First-principles data

Crystal & Symmetry & Functional & Largest Pockels coefficient [pm/V] & Largest n3r [pm/V] & Largest n3r over the permittivity along the field [pm/V] \\
\hline
orthorhombic Ba2Si5N8 & Pmn2_1, no. 31 & DFT (r2SCAN) & 0.66 & 6.65 & 0.55 \\
hexagonal boron nitride & P-6m2, no. 187 & r2SCAN and r2SCAN+rVV10 & 4.08 & 39.0 & 6.19 \\
orthorhombic SrWON2 & Pca2_1, no. 29 & DFT (r2SCAN) & 11.7 & 213 & 7.79 \\
SrZrTeO6 & P312 & DFT (r2SCAN) & 2.68 & 18.6 & 1.53 \\
tetragonal MgGa2Te4 (magnesium gallium telluride) & I-42m, no. 121 & r2SCAN and r2SCAN+rVV10 & 4.08 & 93.9 & 9.17 \\
orthorhombic SrCaSn2O6 (strontium calcium tin oxide) & Pmn2_1, no. 31 & DFT (r2SCAN) & 0.55 & 4.34 & 0.30 \\
BaCaMgAsP & Cmc21 & r2SCAN and r2SCAN+rVV10 & 4.71 & 102 & 5.88 \\
orthorhombic tin(II) sulfide & Cmc2_1, no. 36 & r2SCAN and r2SCAN+rVV10 & 16.2 & 696 & 21.3 \\
orthorhombic BaCaZnAs2 (barium calcium zinc arsenide) & Cmc2_1, no. 36 & r2SCAN and r2SCAN+rVV10 & 2.76 & 80.6 & 4.50 \\